With r²SCAN+rVV10 with HSE06 band edges, we obtain for the point defect Cd_i in wurtzite cadmium telluride [P63mc, #186] (remark: further charges may be stable) a PL FWHM (300 K, electron capture, initial charge +2) of 0.24 eV. Calculations on melt-quenched amorphous Al2O3-La2O3-Y2O3-HfO2 (27.8 mol% La2O3, 19.4 mol% Y2O3 and 14.8 mol% HfO2, balance Al2O3) with r²SCAN+rVV10 (remark: a learned potential made the glass; this method failed its lab check; its conductivities tend to be low) yield a k_AF (T = 300 K) of 0.800 W/(m·K) and a D_th at 300 K of 0.355 mm²/s.